RbVF3 in Pm-3m, No. 221; PBE; volume of the conventional unit cell 75.59 Å³; number of formula units Z 1
Ti2CAs in R3m, No. 160; r²SCAN; volume of the conventional unit cell (hexagonal axes, Z = 3) 159.2 Å³
HfV2B6 in R-3m, No. 166; PET-OMAD-S (machine-learned potential); volume of the conventional unit cell (hexagonal axes) 227.4 Å³; number of atoms in the cell 27
CsRbSbTlCl6 in F-43m, No. 216; PBEsol; volume of the conventional unit cell (Z = 4) 1379 Å³; volume per atom 34.47 Å³